[r2SCAN] Ni8PdAu3 (P-6m2): cell volume V = 157.0 Å³, number of atoms in the cell = 12
[r2SCAN+U] Ti4La2O11 (Cmmm, #65): cell volume V (34 atoms) = 420.6 Å³, volume per atom = 12.37 Å³